Computed values

We ran DFT (r2SCAN) on triclinic Na4PbO4 (sodium lead oxide) (P-1) (temperature: 300 K) and found that its lattice thermal conductivity is 2.4 W/(m K), its isotopically pure lattice thermal conductivity is 2.4 W/(m K), its lattice thermal conductivity in 100 nm grains is 1.8 W/(m K), its lattice thermal diffusivity is 1.1 mm²/s, its isochoric heat capacity is 2.32 MJ/(m³ K) and its heat capacity weighted anharmonic linewidth percent of frequency is 3.5.
We ran r2SCAN+rVV10 on monoclinic HfTeSe (C2/m) (temperature: 300 K) and found that its lattice thermal conductivity (a) is 2.4 W/(m K), its lattice thermal conductivity (b) is 8.5 W/(m K) and its lattice thermal conductivity (c) is 7.0 W/(m K).
We ran r2SCAN+U on tetragonal AlCrGeO6 (P4_2nm) (temperature: 300 K) and found that its lattice thermal conductivity is 16 W/(m K), its isotopically pure lattice thermal conductivity is 16 W/(m K), its lattice thermal conductivity in 100 nm grains is 9.2 W/(m K), its lattice thermal diffusivity is 5.0 mm²/s, its isochoric heat capacity is 3.12 MJ/(m³ K) and its heat capacity weighted anharmonic linewidth percent of frequency is 1.3.
When monoclinic SrGe3S4 (Pm) (temperature: 600 K) is calculated with DFT (r2SCAN), the lattice thermal conductivity (a) is 0.71 W/(m K), the lattice thermal conductivity (b) is 1.6 W/(m K) and the lattice thermal conductivity (c) is 0.72 W/(m K).
We ran DFT (r2SCAN) on trigonal LiPdAlF6 (lithium palladium aluminum fluoride) (P-31c) (temperature: 300 K) and found that its lattice thermal conductivity (a) is 6.4 W/(m K), its lattice thermal conductivity (b) is 6.4 W/(m K) and its lattice thermal conductivity (c) is 6.3 W/(m K).
When orthorhombic BaEu2ZnO5 (barium europium zinc oxide) (Pnma) (temperature: 300 K) is calculated with DFT (r2SCAN), the lattice thermal conductivity (a) is 2.1 W/(m K), the lattice thermal conductivity (b) is 3.0 W/(m K) and the lattice thermal conductivity (c) is 2.2 W/(m K).
When IrSiTe (P21/c) (at 600 K) is calculated with DFT (r2SCAN), the lattice thermal conductivity (a) is 12 W/(m K), the lattice thermal conductivity (b) is 14 W/(m K) and the lattice thermal conductivity (c) is 14 W/(m K).
We ran DFT (r2SCAN) on cubic CoSbS (P2_13) (temperature: 600 K) and found that its lattice thermal conductivity is 6.8 W/(m K), its isotopically pure lattice thermal conductivity is 6.8 W/(m K), its lattice thermal conductivity in 100 nm grains is 4.6 W/(m K), its lattice thermal diffusivity is 2.8 mm²/s, its isochoric heat capacity is 2.44 MJ/(m³ K) and its heat capacity weighted anharmonic linewidth percent of frequency is 0.91.
We ran r2SCAN+U on spinel ZnCo2O4 (temperature: 300 K) and found that its lattice thermal conductivity is 62 W/(m K), its isotopically pure lattice thermal conductivity is 65 W/(m K), its lattice thermal conductivity in 100 nm grains is 23 W/(m K), its lattice thermal diffusivity is 21 mm²/s, its isochoric heat capacity is 3.02 MJ/(m³ K) and its heat capacity weighted anharmonic linewidth percent of frequency is 0.31.
We ran DFT (r2SCAN) on Zr3Pd4Bi4 (I-42m) (at 300 K) and found that its lattice thermal conductivity (a) is 6.3 W/(m K), its lattice thermal conductivity (b) is 6.3 W/(m K) and its lattice thermal conductivity (c) is 6.2 W/(m K).
We ran DFT (r2SCAN) on Y2SiO4S (Pbcm) (at 300 K) and found that its lattice thermal conductivity (a) is 3.0 W/(m K), its lattice thermal conductivity (b) is 5.3 W/(m K) and its lattice thermal conductivity (c) is 3.2 W/(m K).
When Y4C3 (I-43d) (at 600 K) is calculated with DFT (r2SCAN), the lattice thermal conductivity is 2.1 W/(m K), the isotopically pure lattice thermal conductivity is 2.1 W/(m K), the lattice thermal conductivity in 100 nm grains is 1.9 W/(m K), the lattice thermal diffusivity is 0.91 mm²/s, the isochoric heat capacity is 2.27 MJ/(m³ K) and the heat capacity weighted anharmonic linewidth percent of frequency is 5.7.
When trigonal Mg2SiO4 (P-3m1) (temperature: 600 K) is calculated with DFT (r2SCAN), the lattice thermal conductivity (a) is 3.4 W/(m K), the lattice thermal conductivity (b) is 3.4 W/(m K) and the lattice thermal conductivity (c) is 7.5 W/(m K).
We ran r2SCAN+rVV10 on orthorhombic Ba3SiS5 (Pnma) (temperature: 300 K) and found that its lattice thermal conductivity (a) is 1.1 W/(m K), its lattice thermal conductivity (b) is 1.2 W/(m K) and its lattice thermal conductivity (c) is 1.2 W/(m K).
We ran DFT (r2SCAN) on SrSbO2Cl (Cmcm) (at 600 K) and found that its lattice thermal conductivity (a) is 1.8 W/(m K), its lattice thermal conductivity (b) is 0.87 W/(m K) and its lattice thermal conductivity (c) is 4.3 W/(m K).
When orthorhombic BaGa2Te2S2 (Cccm) (temperature: 600 K) is calculated with r2SCAN+rVV10, the lattice thermal conductivity (a) is 1.2 W/(m K), the lattice thermal conductivity (b) is 0.60 W/(m K) and the lattice thermal conductivity (c) is 0.50 W/(m K).